First-principles data

[DFT-PBEsol] silver metaborate (Cc, #9): unit cell volume = 228.2 Å³, number of atoms in the cell = 16, volume per atom = 14.26 Å³
[DFT (LDA)] ScNi (Pm-3m): unit cell volume (2 atoms) = 29.28 Å³
[r2SCAN+D3(BJ)] HfZr3N4 (Pm-3m): conventional cell volume = 94.54 Å³, number of formula units Z = 1
[r2SCAN+rVV10] CdK2GeTe4 (I-42m, #121): volume of the unit cell = 523.5 Å³, number of formula units Z = 2
[DFT-r2SCAN] NiZr4 (I4/m, #87): unit cell volume = 203.4 Å³, number of formula units Z = 2, volume per atom = 20.34 Å³
[DFT-HSE06] HfAuZn2 (F-43m): cell volume (Z = 4) = 270.9 Å³
[DFT-PBEsol] Ti3WO8 (Immm) (remark: doubtful): conventional cell volume = 254.1 Å³, number of atoms in the cell = 24
[DFT-PBE] CsRh2S2 (I4/mmm): cell volume (Z = 2) = 232.0 Å³, volume per atom = 23.20 Å³